First-principles data

orthorhombic Ag9La3Zn2 [Immm]
functional: r²SCAN
ωp: 3.45 eV
RMS Fermi velocity: 4.27 ×10⁵ m/s
resistivity–mean free path product (ρλ): 19.0 ×10⁻¹⁶ Ω m²
ħω_p,min: 2.90 eV
largest intraband plasma frequency: 4.18 eV
ρλ product along the best axis: 13.5 ×10⁻¹⁶ Ω m²

monoclinic Au6CuZn2 [C2/m]
functional: r²SCAN
L*: 88
a*: 7
b* value: 19
chroma C*: 20